Calculated properties

* LuCuTe2 (P3m1), temperature: 600, bands: hse06, doping: 20: Boltzmann transport at a constant relaxation time (r²SCAN's bands fitted to HSE06's, with spin-orbit coupling) p-type Seebeck coefficient S (CRTA, p = 10²⁰ cm⁻³, T = 600 K) 126 μV/K, hole conductivity effective mass m*c (p = 10²⁰ cm⁻³, T = 600 K) 0.37 m₀, Fermi surface complexity factor at 600 K for a hole concentration of 10²⁰ cm⁻³ 1.6, power factor S²σ at optimal hole doping at 600 K for a relaxation time of 10 fs 12.2 μW/(cm K²), p-type PF_max (best axis, 600 K, τ = 10 fs) 12.7 μW/(cm K²), ratio of the maximum p-type power factor along the best axis to the worst-axis power factor at the same carrier concentration and 600 K 1.1